Computed values

At the r2SCAN meta-GGA level, tetragonal Hf6MoWCo4 (I4/mmm) (in the unit cell of Al6MoWCo4) shows a lowest optical phonon at the zone centre (negative if imaginary) of 81.02 cm⁻¹. According to r2SCAN meta-GGA, orthorhombic NbNi2 (Immm) (under biaxial strain of +1.2% in the (001) plane) has a lowest optical phonon at the zone centre (negative if imaginary) of 164.1 cm⁻¹. At the r2SCAN meta-GGA level, rhombohedral PtNi2Si4 (R-3m) (pressurized to 6 GPa) shows a lowest optical phonon at the zone centre (negative if imaginary) of 77.01 cm⁻¹. According to DFT (PBEsol), orthorhombic La3Zn2Ga (Cmmm) has a lowest optical phonon at the zone centre (negative if imaginary) of 20.62 cm⁻¹. At the DFT (PBEsol) level, InScAl2N4 (P3m1) shows a lowest optical phonon at the zone centre (negative if imaginary) of 74.26 cm⁻¹, a mean electronic relative permittivity of 5.980 and a long-wavelength refractive index (mean over directions) of 2.445. At the SevenNet-l3i5 (machine-learned potential) level, hexagonal Mg3BAsO3 (P63/mmc) shows a lowest optical phonon at the zone centre (negative if imaginary) of -226.6 cm⁻¹. At the DFT (PBEsol) level, tetragonal Sc3TiAu4 (P4/mmm) shows a lowest optical phonon at the zone centre (negative if imaginary) of 44.60 cm⁻¹. According to PET-MAD-S 1.6 (machine-learned potential), tetragonal CuGa3As2Te2 (P-4m2) has a lowest optical phonon at the zone centre (negative if imaginary) of 54.78 cm⁻¹, a mean lattice thermal conductivity at 300 K of 12.86 W/(m K), a lattice thermal conductivity across the c axis at 300 K of 14.52 W/(m K), a lattice thermal conductivity along the c axis at 300 K of 9.544 W/(m K) and a mean lattice thermal conductivity at 300 K with a single isotope of each element of 13.21 W/(m K). At the r2SCAN meta-GGA level, hexagonal Mo2CSi (P63/mmc) shows a lowest optical phonon at the zone centre (negative if imaginary) of 83.66 cm⁻¹. According to r2SCAN meta-GGA, rhombohedral tetraaluminium tricarbide (under biaxial strain of +2% in the (10-10) plane) has a lowest optical phonon at the zone centre (negative if imaginary) of 175.5 cm⁻¹, a mean lattice thermal conductivity at 300 K of 22.34 W/(m K), a lattice thermal conductivity across the c axis at 300 K of 23.09 W/(m K), a lattice thermal conductivity along the c axis at 300 K of 20.86 W/(m K) and a mean lattice thermal conductivity at 300 K with a single isotope of each element of 22.39 W/(m K). According to r2SCAN meta-GGA, hexagonal Ca3SeC3 (P-6m2) (-2.25% uniaxial deformation along [0001]) has a lowest optical phonon at the zone centre (negative if imaginary) of 87.96 cm⁻¹. At the r2SCAN meta-GGA level, Cd2HgZnTe4 (P3m1) shows a lowest optical phonon at the zone centre (negative if imaginary) of 19.93 cm⁻¹, a mean lattice thermal conductivity at 300 K of 1.795 W/(m K), a lattice thermal conductivity across the c axis at 300 K of 1.990 W/(m K), a lattice thermal conductivity along the c axis at 300 K of 1.407 W/(m K) and a mean lattice thermal conductivity at 300 K with a single isotope of each element of 1.813 W/(m K). At the r2SCAN meta-GGA level, monoclinic Rh4As4Se3S (Cm) shows a lowest optical phonon at the zone centre (negative if imaginary) of 125.8 cm⁻¹. According to r2SCAN meta-GGA, trigonal TaMoCo8Al2 (P3m1) (remark: doubtful) has a lowest optical phonon at the zone centre (negative if imaginary) of 66.66 cm⁻¹. According to WC, tetragonal platinous sulfide (PtS) (P42/mmc) has a lowest optical phonon at the zone centre (negative if imaginary) of 105.3 cm⁻¹. At the r2SCAN meta-GGA level, rhombohedral GaAl4As3Sb2 (R3m) shows a lowest optical phonon at the zone centre (negative if imaginary) of 40.96 cm⁻¹, a mean lattice thermal conductivity at 300 K of 33.73 W/(m K), a lattice thermal conductivity across the c axis at 300 K of 40.73 W/(m K) and a mean lattice thermal conductivity at 300 K with a single isotope of each element of 34.28 W/(m K).